Simulation summary

Task: estimate the PBEsol with spin–orbit coupling result for MgCuSn (F-43m).
Answer: high-energy cut-off of the phonon spectrum 31 meV

Q: What does r²SCAN+U give for CoFe(PO4)2 (P21/m)?
A: The mh* along b is 2.7 m_e and the hole effective mass along a is 29 m_e.

Task: estimate the r2SCAN meta-GGA result for Mg3Cu3S4Te2 (P3m1).
Answer: theoretical density 3.982 g/cc, mean distance to the closest neighbouring atom 2.392 Å, unit cell dimension a 3.902 Å, unit-cell parameter c 20.46 Å and mean Cu-site bond distance (CN = 4) 2.347 Å

Q: What does r2SCAN meta-GGA give for W3RuN4 (Fmm2)?
A: The theoretical density is 14.18 g/cc, the mean distance to the closest neighbouring atom is 2.119 Å, the unit cell dimension a is 5.761 Å, the b is 11.37 Å and the unit-cell parameter c is 10.14 Å.

Q: What does r2SCAN meta-GGA give for La3Ru2Cu (P4/mmm)?
A: The plasma energy is 3.66 eV, the r.m.s. Fermi speed is 5.42 ×10⁵ m/s, the figure of merit ρ0λ is 21.4 ×10⁻¹⁶ Ω m², the lowest free-carrier plasma energy is 3.39 eV, the ωp,max is 3.78 eV and the resistivity scaling figure of merit ρλ for the best axis is 19.9 ×10⁻¹⁶ Ω m².

Q: What does r²SCAN and r²SCAN+rVV10 give for ordered Mg0.5Cd0.5Se (P-4m2)?
A: The no is 2.279 and the n (E ∥ c) is 2.267.

Q: What does r²SCAN with HSE06 band edges give for Ca on Te's site in CaTe2O5 (P21/c) (site 4e at 0.35 0.14 0.49) (remark: further charges may be stable)?
A: The E(-/2-) - E_VBM is 2.04 eV and the E_CBM - E(-/2-) is 2.68 eV.

Q: What does OFR2 give for Al incorporated on the Sn sublattice in Zr5Pb3Sn (P63/mcm) (1 in 4)?
A: The mean density of states in a window of roughly ±0.4 eV centred on EF is 0.630 states/eV per atom.

Q: What does r2SCAN meta-GGA give for Ca2MgAu9Zn2 (C222)?
A: The plasma energy is 4.92 eV, the r.m.s. Fermi speed is 8.64 ×10⁵ m/s, the figure of merit ρ0λ is 18.6 ×10⁻¹⁶ Ω m², the lowest free-carrier plasma energy is 4.80 eV, the ωp,max is 5.10 eV and the resistivity scaling figure of merit ρλ for the best axis is 17.4 ×10⁻¹⁶ Ω m².

Task: estimate the r2SCAN meta-GGA result for Sc4Mg3Al (P4/mmm).
Answer: average volume per atom 22.1 Å³/atom

Task: estimate the DFT (PBEsol) result for a (10-10)-oriented D019 MoIr3 surface (14.2 Å film).
Answer: work function 5.01 eV

Q: What does r²SCAN+rVV10 give for Cs4AuH2Cl (P2/m)?
A: The distance to the convex hull is 51 meV/atom, the E_coh is 2.38 eV per atom, the theoretical density is 4.29 g/cc and the formation enthalpy with spin-orbit coupling is -0.749 eV per atom.

Task: estimate the r2SCAN meta-GGA result for TlAgTe3 (C2/c).
Answer: Eg (r2SCAN, no SOC) 0.69 eV

Task: estimate the r2SCAN meta-GGA result for Mg7In5 (C2/m).
Answer: partial DOS of In 5s states at EF per eV and In atom 0.12 and partial DOS of In 5p states at EF per eV and In atom 0.44

Q: What does r²SCAN+rVV10 give for NpTe2Br2 (C2/m)?
A: The average volume per atom is 34.6 Å³/atom.

Q: What does r²SCAN+rVV10 give for Fr2TeBr4Cl2 (I4/mmm)?
A: The VB1–VB2 splitting is 0.78 eV.